formula & functional & work of separation W$_{sep}$ [J/m2] & shortest nearest-neighbor distance across the interface [Å] & interfacial dipole energy [eV] \\
\hline
tetragonal HgCdTe$_{2}$(001) [zincblende (100)]/monoclinic TaON(11-1) & r2SCAN+rVV10 & 0.372 & 2.63 & -0.0238 \\